Within r²SCAN, Zr3VSe6 (space group R-3) is found to have a resistivity times mean free path along worst axis of 428 ×10⁻¹⁶ Ω m². Zr8NbBi2 (space group C2/m) was studied in r²SCAN, where its resistivity times mean free path along worst axis equals 36.5 ×10⁻¹⁶ Ω m². Within r²SCAN+rVV10, Y4SiAsTe2 (space group P2/m) is found to have a resistivity times mean free path along worst axis of 33.6 ×10⁻¹⁶ Ω m². Within r²SCAN, Ca2PdGa2 (space group C2/m) is found to have a resistivity times mean free path along worst axis of 46.1 ×10⁻¹⁶ Ω m². Ta2Nb5Pt (space group I4/mmm) was studied in r²SCAN, where its resistivity times mean free path along worst axis equals 16.1 ×10⁻¹⁶ Ω m². GdRu3B2 (space group P6/mmm) was studied in r²SCAN, where its resistivity times mean free path along worst axis equals 13.0 ×10⁻¹⁶ Ω m² and its spin polarisation of current equals -8 %. Within r²SCAN, BaNiZr2N4 (space group Cmcm) is found to have a resistivity times mean free path along worst axis of 320 ×10⁻¹⁶ Ω m². Within r²SCAN, LaZr2Cu (space group P4mm) is found to have a resistivity times mean free path along worst axis of 30.0 ×10⁻¹⁶ Ω m².